Simulation summary

cubic LaMn7O12
functional: r²SCAN
volume of the conventional unit cell: 415.4 Å³
number of formula units Z: 2
volume per atom: 10.39 Å³

Cu2HfSe2S (P21/m)
functional: PET-MAD-S 1.6 (machine-learned potential)
volume of the conventional unit cell (12 atoms): 241.8 Å³
volume per atom: 20.15 Å³

K2Sr2UO6 (C2/m)
functional: r²SCAN
volume of the conventional unit cell (Z = 2): 420.9 Å³
volume per atom: 19.13 Å³

TiIrCoAl (P4mm)
functional: PET-OMat-S (machine-learned potential)
volume of the conventional unit cell: 54.23 Å³
number of atoms in the cell: 4

rock-salt CoO (Fm-3m)
functional: HSE
volume of the conventional unit cell: 76.80 Å³
number of atoms in the cell: 8

SnGe2SiO8 (Cmmm)
functional: MACE-MPA-0 (machine-learned potential)
volume of the conventional unit cell: 238.7 Å³
number of formula units Z: 2
volume per atom: 9.944 Å³

ferrous pseudobrookite (FeTi2O5)
functional: r²SCAN+U
volume of the conventional unit cell: 372.2 Å³
number of atoms in the cell: 32

tetragonal strontium tungsten oxide
functional: r²SCAN
volume of the conventional unit cell (24 atoms): 352.3 Å³

CdZnSeTe (R3m)
functional: PET-MAD-S 1.6 (machine-learned potential)
volume of the conventional unit cell (hexagonal axes, 12 atoms): 344.0 Å³

Fr2K2OCl2 (I4/mmm)
functional: r²SCAN+D3(BJ)-ATM
volume of the conventional unit cell (14 atoms): 468.3 Å³

Co8Ni13B6Sb2 (Fm-3m)
functional: r²SCAN
volume of the conventional unit cell (Z = 4): 1150 Å³
volume per atom: 9.910 Å³

BaGdMnAsTe2 (Cmcm)
functional: r²SCAN
volume of the conventional unit cell (24 atoms): 741.1 Å³

UAu2 (P6/mmm)
functional: BEEF-vdW
remark: not the ground state; doubtful
volume of the conventional unit cell: 65.09 Å³
number of atoms in the cell: 3

AgBTeSe (I212121)
functional: HSE
volume of the conventional unit cell (16 atoms): 343.7 Å³
volume per atom: 21.48 Å³

Fe4N3 (I4/mmm)
functional: SevenNet-l3i5 (machine-learned potential)
volume of the conventional unit cell: 126.7 Å³
number of atoms in the cell: 14

MnFeSb (P4/nmm)
functional: r²SCAN
volume of the conventional unit cell: 105.4 Å³
number of atoms in the cell: 6
volume per atom: 17.56 Å³